First-principles data

| formula | space group | theory | result |
|---|---|---|---|
| Rb2NpO3 | Cmc2_1, #36 | hybrid DFT (HSE06) | theoretical Eg (direct) 3.06 eV |
| Cs3TaTe2S2 | Fmm2, #42 | hybrid DFT (HSE06) | theoretical Eg (direct) 2.72 eV; theoretical electronic band gap Eg with SOC included 2.57 eV; theoretical minimum direct band gap with spin-orbit coupling 2.63 eV |